crystal; space group; theory; result
O6SY2; #19; r2SCAN; unit cell volume (Z = 4) 413.3 Å³
O2V(M1); -; r²SCAN+U; unit cell volume (12 atoms) 118.6 Å³